{"formula": "Fe6IrSn", "sg": "C2/m", "xc": "r2SCAN", "volume of the unit cell [Å³]": 213.0, "number of atoms in the cell": 16, "volume per atom [Å³]": 13.31}
{"formula": "RaSrSe2", "sg": "R-3m", "xc": "HSE06", "volume of the unit cell (hexagonal axes) [Å³]": 421.7, "number of atoms in the cell": 12}
{"formula": "orthorhombic scandium tantalum oxide (ScTaO4)", "sg": "#30", "xc": "PBE", "volume of the unit cell (12 atoms) [Å³]": 142.9}
{"formula": "wurtzite GaN", "sg": "P63mc", "xc": "r2SCAN", "volume of the unit cell (4 atoms) [Å³]": 45.48}
{"formula": "monoclinic Cs2KSbBr6", "sg": "#14", "xc": "r2SCAN+rVV10", "volume of the unit cell (Z = 2) [Å³]": 776.6, "volume per atom [Å³]": 38.83}
{"formula": "orthorhombic magnesium aluminum indium boride (Mg4AlInB12)", "sg": "#71", "xc": "PET-OMAD-S (machine-learned potential)", "volume of the unit cell [Å³]": 344.1, "number of formula units Z": 2}
{"formula": "orthorhombic Mg2Cd3Se4Te", "sg": "#44", "xc": "HSE06", "volume of the unit cell [Å³]": 583.6, "number of atoms in the cell": 20}
{"formula": "Ti2NiAs", "sg": "P21/m", "xc": "MACE-MPA-0 (machine-learned potential)", "volume of the unit cell (Z = 2) [Å³]": 118.2}
{"formula": "monoclinic Ti-W compound Ti2W", "sg": "#12", "xc": "EAM (force field)", "volume of the unit cell (12 atoms) [Å³]": 204.3}
{"formula": "monoclinic cesium hafnium sulfide (CsHfS3)", "sg": "#15", "xc": "r2SCAN+rVV10", "volume of the unit cell (Z = 8) [Å³]": 1175}
{"formula": "chalcopyrite ZnGeAs2", "xc": "r2SCAN", "volume of the unit cell (Z = 4) [Å³]": 360.8, "volume per atom [Å³]": 22.55}
{"formula": "orthorhombic scandium zirconium titanium nitride (Sc4ZrTi2N8)", "sg": "#71", "xc": "r2SCAN", "volume of the unit cell (30 atoms) [Å³]": 344.1, "volume per atom [Å³]": 11.47}